Simulation summary

We ran r2SCAN on ZnGeO2 in P1 and found that its cell volume is 889.2 Å³, its number of atoms in the cell is 72 and its volume per atom is 12.35 Å³. We ran r2SCAN on ZrMn6Sn6 in P6/mmm and found that its cell volume (13 atoms) is 244.5 Å³. When Ni2AuSn2Sb2 in R-3m is calculated with r2SCAN, the volume of the unit cell (hexagonal axes) is 425.0 Å³ and the number of formula units Z is 3. We ran PBEsol on WV in Fd-3m and found that its volume of the unit cell (16 atoms) is 229.3 Å³. When Rb16Li8TlAl7H48 in C2/m is calculated with r²SCANh, the volume of the conventional unit cell (160 atoms) is 2368 Å³ and the volume per atom is 14.80 Å³. When Mn6GeSi in P4/mmm is calculated with PET-OMat-S (machine-learned potential) (remark: not the ground state), the unit cell volume is 95.73 Å³ and the number of formula units Z is 1. We ran r²SCANh on Cu8Cd3Sn4MoTe8Se8 in Imm2 and found that its conventional cell volume is 1729 Å³ and its number of atoms in the cell is 64. When TiNbO4 in Cmmm is calculated with PBEsol, the conventional cell volume is 132.1 Å³ and the number of formula units Z is 2. When In3GaN2SbAs in Cm is calculated with LDA, the unit cell volume is 327.2 Å³, the number of atoms in the cell is 16 and the volume per atom is 20.45 Å³. When Mg2La2Cu2Si3Ge in C2 is calculated with r2SCAN, the cell volume is 386.5 Å³ and the number of formula units Z is 2. We ran PBEsol on Ru3Fe2AlO9 in Cmmm (remark: not the ground state; doubtful) and found that its unit cell volume is 315.6 Å³ and its number of atoms in the cell is 30. We ran PBE on AgTaAs2 in R-3m and found that its unit cell volume (hexagonal axes) is 230.6 Å³ and its number of atoms in the cell is 12. When YAuGe in P6_3mc is calculated with r2SCAN, the conventional cell volume (Z = 2) is 125.5 Å³ and the volume per atom is 20.92 Å³. We ran PBE on La3Cr2Ta2O12 in P1 and found that its volume of the unit cell (Z = 1) is 245.5 Å³. When ScTiV2O6 in R3 is calculated with r²SCAN+U, the volume of the conventional unit cell (hexagonal axes, 30 atoms) is 320.1 Å³ and the volume per atom is 10.67 Å³. When cubic BaFeO3 in Pm-3m is calculated with LAK, the unit cell volume is 63.38 Å³ and the number of atoms in the cell is 5. When Sc2NiAg in P4/mmm is calculated with PBEsol, the cell volume is 69.06 Å³ and the number of atoms in the cell is 4. When wolframite-type magnesium tungsten oxide in P2/c is calculated with HSE06, the unit cell volume (Z = 2) is 131.1 Å³ and the volume per atom is 10.93 Å³. We ran PET-OMat-S (machine-learned potential) on YNi2Si2 in I4/mmm and found that its volume of the conventional unit cell (10 atoms) is 149.3 Å³. When PbSn2 in I4_1/amd is calculated with r2SCAN, the cell volume V (12 atoms) is 450.2 Å³. When M-yttrium tantalate in C2/c is calculated with LDA, the cell volume (Z = 4) is 281.9 Å³. We ran MACE-MPA-0 (machine-learned potential) on WCuAl in Imma and found that its volume of the conventional unit cell is 162.9 Å³ and its number of atoms in the cell is 12. When Y2Hf2N3 in C2/m is calculated with r2SCAN, the conventional cell volume is 212.0 Å³ and the number of formula units Z is 2. We ran PET-OMat-S (machine-learned potential) on cadmium silicon phosphide chalcopyrite and found that its unit cell volume is 346.7 Å³ and its number of atoms in the cell is 16.